Computed values

cubic Gd2O3 (at T = 600 K) was studied in DFT-r2SCAN, where its lattice heat conductivity equals 5.0 W/(m K), its isotopically pure lattice thermal conductivity equals 5.3 W/(m K), its lattice thermal conductivity at a crystallite size of 100 nm equals 3.4 W/(m K), its lattice contribution to the thermal diffusivity equals 2.0 mm²/s, its CV/V equals 2.50 MJ/(m³ K) and its anharmonic phonon line width in % of frequency (heat-capacity-weighted average) equals 3.4.

the In0.75Al0.0625Ga0.1875As/In0.625Ga0.375As heterojunction on InP(001) was studied in HSE06 + spin-orbit coupling, where its conduction band offset Ec(second layer) − Ec(first layer) equals -0.030 eV, its valence band offset Ev(first layer) − Ev(second layer) equals 0.008 eV, its calculated Eg(first layer) equals 0.558 eV and its calculated Eg(second layer) equals 0.536 eV.

Within HSEsol, a two-dimensional structure of ZrF4 is found to have a conduction band minimum below the vacuum level of 3.6 eV.

m-HfO2 (sheared by +4.5% between the [010] and [001] axes) was studied in DD-RSH-CAM, where its calculated band-gap energy equals 6.7 eV. In experiments on unstrained HfO2 (monoclinic, P21/c), the band gap is 5.8 eV.